DFT results

Calculations on AuTi3O (Pm-3m, no. 221) with r²SCAN yield a unscreened plasma energy of free electrons of 3.71 eV, a lowest plasmon of 13.56 eV, a sunlight absorbed by an opaque piece of 43 %, a daylight through a 10 nm film of 20 % and a mean interband ε2 from 800 to 2500 nm of 35. With r²SCAN, we obtain for CaAgO2 (Cmmm) a unscreened plasma energy of free electrons of 2.63 eV, a least unscreened plasma energy over polarisations of 1.86 eV, a lowest plasmon of 3.12 eV, a width of clear window above plasmon of 0.00 eV, a plasmonic quality −ε1/ε2 at 633 nm of 0.72 and a sunlight absorbed by an opaque piece of 53 %. Calculations on Sn3InNi4Y2 (P-4m2, no. 115) with r²SCAN yield a unscreened plasma energy of free electrons of 4.71 eV, a least unscreened plasma energy over polarisations of 4.36 eV, a lowest plasmon of 14.39 eV, a plasmonic quality −ε1/ε2 at 633 nm of 0.24, a sunlight absorbed by an opaque piece of 43 % and a daylight through a 10 nm film of 39 %. Calculations on In2TiMg (P4/mmm, no. 123) with r²SCAN yield a unscreened plasma energy of free electrons of 3.00 eV, a least unscreened plasma energy over polarisations of 2.45 eV, a lowest plasmon of 12.92 eV, a sunlight absorbed by an opaque piece of 44 %, a daylight through a 10 nm film of 17 % and a width of hyperbolic range of 0.07 eV. Calculations on SnLiK (I4/mmm, no. 139) with r²SCAN yield a unscreened plasma energy of free electrons of 2.97 eV, a least unscreened plasma energy over polarisations of 0.39 eV, a lowest plasmon of 1.54 eV, a width of clear window above plasmon of 0.82 eV and a sunlight absorbed by an opaque piece of 58 %. Calculations on Al2PtY (Cmcm, no. 63) with r²SCAN yield a unscreened plasma energy of free electrons of 4.06 eV, a least unscreened plasma energy over polarisations of 3.09 eV, a lowest plasmon of 15.44 eV, a plasmonic quality −ε1/ε2 at 633 nm of 0.06, a sunlight absorbed by an opaque piece of 45 % and a daylight through a 10 nm film of 23 %. With r²SCAN, we obtain for Al7Zn3Ag2 (P2/m, no. 10) a unscreened plasma energy of free electrons of 7.08 eV, a least unscreened plasma energy over polarisations of 6.19 eV, a lowest plasmon of 13.58 eV, a plasmonic quality −ε1/ε2 at 633 nm of 1.2, a sunlight absorbed by an opaque piece of 17 % and a daylight through a 10 nm film of 10 %. Calculations on Ir2RhZr (P4/mmm, no. 123) with r²SCAN yield a unscreened plasma energy of free electrons of 6.24 eV, a least unscreened plasma energy over polarisations of 5.79 eV, a lowest plasmon of 13.18 eV, a plasmonic quality −ε1/ε2 at 633 nm of 0.06, a sunlight absorbed by an opaque piece of 38 % and a daylight through a 10 nm film of 22 %. With r2SCAN+rVV10, we obtain for InSb2Te4 (Cmcm, no. 63) a unscreened plasma energy of free electrons of 2.72 eV, a least unscreened plasma energy over polarisations of 1.82 eV, a lowest plasmon of 15.22 eV, a sunlight absorbed by an opaque piece of 36 %, a daylight through a 10 nm film of 12 % and a width of hyperbolic range of 0.00 eV. Calculations on Hf3N (P6322) with r²SCAN yield a unscreened plasma energy of free electrons of 2.08 eV, a least unscreened plasma energy over polarisations of 1.44 eV, a lowest plasmon of 16.69 eV, a sunlight absorbed by an opaque piece of 47 %, a daylight through a 10 nm film of 29 % and a width of hyperbolic range of 0.00 eV. With r²SCAN, we obtain for LaYRu4P4 (P4/mmm) a unscreened plasma energy of free electrons of 4.17 eV, a least unscreened plasma energy over polarisations of 3.80 eV, a lowest plasmon of 17.80 eV, a sunlight absorbed by an opaque piece of 50 %, a daylight through a 10 nm film of 30 % and a width of hyperbolic range of 0.00 eV. With r²SCAN, we obtain for Cu2Ni7Y3 (R-3m, no. 166) a unscreened plasma energy of free electrons of 2.68 eV, a least unscreened plasma energy over polarisations of 2.61 eV, a lowest plasmon of 10.24 eV, a plasmonic quality −ε1/ε2 at 633 nm of 0.39, a sunlight absorbed by an opaque piece of 36 % and a daylight through a 10 nm film of 24 %.